DFT results

Compound; Space group; Method; Total spin moment [μB per formula unit]
LaNiC2; Amm2; r²SCAN+rVV10; 0.00